{"compound": "orthorhombic C6H6N4Ni", "space_group": "Pbcn", "method": "r2SCAN+rVV10", "shortest C–H bond length [Å]": 1.08, "shortest C–N bond length [Å]": 1.33, "shortest Ni–N bond length [Å]": 1.87}